Compound; Space group; System; Theory; Remark; Result
Cs2LaBiS4; P2/m; -; r2SCAN+rVV10 shifted to the HSE06 gap; -; "refractive index at long wavelengths 2.42; electronic permittivity 5.87; refractive index at 589 nm 2.61; birefringence at long wavelengths 0.157; birefringence at 589 nm 0.223; Abbe number 9.6"
CoNi2; I4/mmm; -; r2SCAN; -; "width of hyperbolic range 0.00 eV; mean interband ε2 from 800 to 2500 nm 38"
Cd2P3Cl; C2/c; -; r2SCAN; -; "mean Bader basin volume (Cd) 20.2 Å³; mean Bader basin volume (P) 21.7 Å³; mean Bader basin volume (Cl) 30.2 Å³"
RbMnVI6; C2; -; r2SCAN+U+rVV10 shifted to the HSE06 gap; -; "computed onset above band gap 0.15 eV; onset of direct absorption at 10 per μm 3.56 eV; direct absorption at 589 nm 3.4 per μm; efficiency of an ideal solar cell 0.5 μm thick by direct absorption 24.6 %"
C15H15F2N3O4S; P-1; -; r2SCAN+rVV10; -; "mean Bader basin volume (C) 9.6 Å³; mean Bader basin volume (H) 5.8 Å³; mean Bader basin volume (O) 17.3 Å³; mean Bader basin volume (N) 11.6 Å³; mean Bader basin volume (S) 17.9 Å³; mean Bader basin volume (F) 14.9 Å³"
ScTa3O9; Pnma; -; MACE-MPA-0+D3(BJ) (machine-learned potential); -; volume 11 Å³ per atom
Cs2MgGeTe4; I-42m; -; r2SCAN+rVV10; -; "energy above hull 4 meV/atom; cohesive energy 3.06 eV/atom; density 4.82 g/cm³; formation energy with spin-orbit coupling -0.877 eV/atom"
Sr3PtIn3Ge2; P-62m; -; r2SCAN; metallic, and in good metals electrons carry most of the heat; "bulk over shear modulus 1.52; longitudinal sound speed 3.93 km/s; transverse sound speed 2.32 km/s; mean sound speed 2.57 km/s; Debye temperature 261 K; minimum lattice thermal conductivity 0.55 W/(m K)"
LaRu2B2; I4/mmm; Mössbauer signal from 99Ru nuclei; r2SCAN; -; "isomer shift against Ru metal (Ru) -0.10 mm/s; quadrupole coupling (Ru) 1.22 mm/s; field gradient Vzz (Ru) 15.7 ×10²¹ V/m²; field gradient's asymmetry (Ru) 0.00"
Y4TeS3; P63/mmc; -; r2SCAN; -; "reflectance (450 nm) 28 %; reflectance (550 nm) 62 %; reflectance (633 nm) 75 %; reflectance (650 nm) 76 %"
CrSiSe3; R-3; -; r2SCAN+rVV10; -; "field gradient Vzz (Cr) -0.91 ×10²¹ V/m²; field gradient's asymmetry (Cr) 0.00; quadrupole coupling size (Cr) 3.31 MHz; highest NQR line (Cr) 1.66 MHz; field gradient Vzz (Si) -3.90 ×10²¹ V/m²; field gradient's asymmetry (Si) 0.00"
In3GaP4; I-42m; temperature: 300; HSE06; -; lattice thermal conductivity along c at 300 K by the Boltzmann equation in HSE06 44.88 W/(m K)